DFT results

Formula, Space group, Theory, Result
hexagonal Fe3InSn2, "P6/mmm, no. 191", r2SCAN, cell volume V 108.7 Å³; number of formula units Z 1
La4ZnNi3O10, P-1, r2SCAN, unit cell volume (18 atoms) 233.9 Å³
trigonal Al2Cu3PdZr2, "P3m1, no. 156", r2SCAN, unit-cell volume 126.2 Å³; number of atoms in the cell 8
bismuth-II, -, r²SCAN+rVV10, unit cell volume 132.8 Å³; number of atoms in the cell 4
tetragonal zirconium tetrabromide (ZrBr4), "I-42m, no. 121", r²SCAN+rVV10, volume of the unit cell (10 atoms) 364.4 Å³
monoclinic Ag3BrF4Na2, "Cm, no. 8", HSE06, unit cell volume (Z = 2) 345.5 Å³
zinc-blende indium antimonide, "F-43m, no. 216", HSE06, cell volume (8 atoms) 280.6 Å³
rock-salt aluminum arsenide, "Fm-3m, no. 225", PBEsol, cell volume (Z = 4) 145.1 Å³; volume per atom 18.13 Å³
rhombohedral nickel dichromate (NiCr2O7), "R-3, no. 148", r²SCAN+U+rVV10, volume of the conventional unit cell (hexagonal axes) 448.8 Å³; number of formula units Z 3; volume per atom 14.96 Å³
tetragonal CuGe2O7Sr2, "P-42_1m, no. 113", PBEsol, conventional cell volume (24 atoms) 355.5 Å³; volume per atom 14.81 Å³
orthorhombic Ca2K3O6Sb, "Fddd, no. 70", PBEsol, volume of the conventional unit cell 1419 Å³; number of formula units Z 8
cubic Au3In, "Pm-3m, no. 221", PBEsol, volume of the unit cell 71.69 Å³; number of atoms in the cell 4
Ti3Zn2Cd, Cmmm, r²SCAN+D3(BJ), unit cell volume (Z = 2) 193.1 Å³
Al2Ga3P5, I-4m2, PBE, unit-cell volume (20 atoms) 418.0 Å³; volume per atom 20.90 Å³
rhombohedral AlAs5B2Ga2, "R3m, no. 160", HSE06, unit-cell volume (hexagonal axes) 571.9 Å³; number of atoms in the cell 30
monoclinic ordered Si0.125Ge0.875, "Cm, no. 8", PBE, unit cell volume (16 atoms) 375.0 Å³